La4PdN [C2/c] | r2SCAN meta-GGA | Drude plasma frequency 2.13 eV | root-mean-square Fermi velocity 2.24 ×10⁵ m/s | electrical resistivity times electron MFP 26.3 ×10⁻¹⁶ Ω m² | minimum plasma frequency 1.98 eV | max. plasma freq. 2.41 eV | resistivity–mean free path product along the best axis 20.5 ×10⁻¹⁶ Ω m²
rocksalt caesium hydride, (111) slab, terminated by a half-occupied layer of H over Cs | r2SCAN+rVV10 | surface energy γ 0.40 J m-2
YCr2GeSi [I4mm] | DFT (PBEsol) (remark: not the ground state) | magnetic moment 0.22 μB/atom
MnCN2 [P-6m2], on the lattice of FeCN2 | DFT (PBEsol) | magnetic moment 0.00 μB/atom
Zr2IrCu [Pmc2_1] | r2SCAN meta-GGA | absorption cross section per particle volume (C_abs/V) for a small sphere immersed in water, 400 to 700 nm 13 μm²/μm³ | absorption cross section per particle volume (C_abs/V) for a small sphere immersed in water, 700 to 1350 nm 5.0 μm²/μm³
La5Sn2Bi [I4/mcm] | r2SCAN meta-GGA | DOS(E_F) (with SOC) 0.65 per eV per atom
Ca3Pt3Ge [C2/m] | r2SCAN meta-GGA | Pt 5d PDOS per atom integrated over occupied states 9.3 | centre of gravity of the occupied Pt 5d states with respect to the Fermi energy -3.13 eV | Ge 4s PDOS per atom integrated over occupied states 1.6 | centre of gravity of the occupied Ge 4s states with respect to the Fermi energy -8.97 eV | Ge 4p PDOS per atom integrated over occupied states 3.1 | centre of gravity of the occupied Ge 4p states with respect to the Fermi energy -3.74 eV
Pd4Cu [I4/mmm], Ag(Cu) defect, sublattice concentration 1/5 | PET-OMat-S (machine-learned potential) | energy of substitution 0.39 eV
MgAl2Se4 [I-4] | HSE06 hybrid DFT | lowest q = 0 optical phonon frequency ν_opt (minus sign if imaginary) 82.87 cm^-1
Ba3SnP3 [P21/c] | r2SCAN+rVV10 shifted to the HSE06 gap | calculated energy difference ΔE (absorption onset minus band gap) 0.04 eV | direct absorption edge (α = 10 μm⁻¹) 1.83 eV | α_direct at λ = 589 nm 14 per μm | ideal solar cell efficiency for a 0.5 μm thick absorber with direct absorption only 31.8 %
Hf2ZrN4 [Cmcm], n-type carriers | r2SCAN + SOC (remark: The undoped crystal's own electrons and holes change the coefficient by 10 μV/K or more up to 10¹⁸ per cm³ at 300 K, up to 10¹⁹ at 600 K and up to 10²⁰ at 900 K, and the second set's often at heavier doping and lower temperature too. Those values hang on the gap, and on giving electrons and holes the same relaxation time. r2SCAN usually makes a gap too narrow. HSE06 gives these bands a gap of 0.72 eV) | S (900 K, doping 1e+18 cm⁻³) -60 uV/K | S (900 K, doping 1e+19 cm⁻³) -96 uV/K | S (900 K, doping 1e+20 cm⁻³) -177 uV/K | S (900 K, doping 1e+21 cm⁻³) -63 uV/K
K2SrCl4 [Pbam] | r2SCAN+rVV10 | K 3p PDOS per atom integrated over occupied states 6.0 | occupied K 3p band center relative to the valence band maximum -10.90 eV | Cl 3p PDOS per atom integrated over occupied states 5.8 | occupied Cl 3p band center relative to the valence band maximum -0.74 eV
K2LaUS4 [P2/m] | r2SCAN+rVV10 | magnetic moment 0.38 μB/atom
ZrAuZnGa [Pmmm] | r2SCAN meta-GGA | rigidity modulus 55.2 GPa | Young's modulus E 144 GPa | Poisson ratio 0.31 | ρ_calc 10.2 g/cm³ | B 123 GPa | universal anisotropy index A^U 0.46
CaCo2B2 [I4/mmm] | r2SCAN meta-GGA | imaginary dielectric function ε_2 (interband only) at 0.5 eV 50 | imaginary dielectric function ε_2 (interband only) at 0.75 eV 30 | imaginary dielectric function ε_2 (interband only) at 1 eV 26 | imaginary dielectric function ε_2 (interband only) at 1.25 eV 20 | imaginary dielectric function ε_2 (interband only) at 1.5 eV 15 | imaginary dielectric function ε_2 (interband only) at 2 eV 11
ZnAlAsSe [R3m], n-type carriers | r2SCAN + SOC | S (900 K, doping 1e+18 cm⁻³) -415 uV/K | S (900 K, doping 1e+19 cm⁻³) -232 uV/K | S (900 K, doping 1e+20 cm⁻³) -138 uV/K
iron monoaluminide [P4/mmm] | r2SCAN meta-GGA | magnetization 0.00 T | absolute spin polarisation at the Fermi level 0.00 % | FM stabilisation energy against the most favourable competing order -180 meV per magnetic atom
BaB2SiSe6 [P1], neutral Se vacancy (site 1 of 6), 30-atom cell | r2SCAN meta-GGA | mean outward displacement of first-shell atoms from the defect site 0.013 Å | maximum displacement of a host atom from its unrelaxed position 0.494 Å
C14H20N6NiS4 [P-1] | r2SCAN+rVV10 | rigidity modulus 4.2 GPa | Young's modulus E 11.4 GPa | Poisson ratio 0.35 | ρ_calc 1.53 g/cm³ | B 11.4 GPa | universal anisotropy index A^U 12
GeSiO4 [I41md] | r2SCAN0 | calculated E_g (direct) 6.560 eV
Ba2AlSbSe5 [Cmc21] | r2SCAN and r2SCAN+rVV10 | largest linear electro-optic coefficient 63.2 pm/V | maximum electro-optic figure of merit n³r 1222 pm/V | maximum electro-optic figure of merit n³r/ε (ε along the field) 12.5 pm/V
Sr2ZnPN [P2_1/m], T = 600 K | r2SCAN meta-GGA | median mean free path of heat-carrying phonons 15 nm | v_median of heat-carrying phonons 2.5 km s⁻¹ | median τ_ph (heat carriers) 5.2 ps
Ba2YO3F [P4/nmm] | HSE06 hybrid DFT | calculated E_g (direct) 4.941 eV | harmonic average of the effective mass of holes over crystal directions 1.141 m₀
Sr2SnO4 [Cmce], -3% biaxial strain in the (100) plane, other dimensions held | DFT (PBEsol) | strain energy 27.21 meV/atom | average in-plane stress (tensile positive) -10.62 GPa
Ta4Mo3 [R-3m] | MACE-MPA-0 (machine-learned potential) | polycrystalline shear modulus in the Voigt-Reuss-Hill approximation 87.29 GPa | Hill Young's modulus E_H 235.8 GPa | C11 372.8 GPa | C12 201.2 GPa | C13 218.5 GPa | C33 351.6 GPa
AsP [P2_1/m], isolated sheet, number of layers: 2 | rVV10 | cleavage energy 0.38 J m-2
MnSnSe4 [C2/m] | r2SCAN+rVV10 | magnetization 0.24 T | spin polarization at E_F 25 %
TaMoCN [R3m] | PBEsol+DMFT | calculated bandgap 0.00 eV
Ca10(CO3)(PO4)6 [P1] | r2SCAN shifted to the HSE06 gap | direct absorption edge (α = 1 μm⁻¹) 7.52 eV | calculated energy difference ΔE (absorption onset minus band gap) 0.46 eV | direct absorption edge (α = 10 μm⁻¹) 8.43 eV | α_direct at λ = 589 nm 0.00 per μm | ideal solar cell efficiency for a 0.5 μm thick absorber with direct absorption only 0.0 %
F-43m ThNiSn(110) on Cmcm YBO3(100) | r2SCAN+rVV10 | ideal work of separation (W_sep) 2.15 J m-2 | shortest interatomic distance across the interface 2.48 Å | interface dipole 1.03 eV
AgHg2GaTe4 [I-42m] | a fit to the RPA's screening (on r2SCAN's bands) | range-separation parameter μ 1.15 Å⁻¹
Al2Zr2TeSe [P4mm] | PET-OMat-S (machine-learned potential) | lowest q = 0 optical phonon frequency ν_opt (minus sign if imaginary) -27.00 cm^-1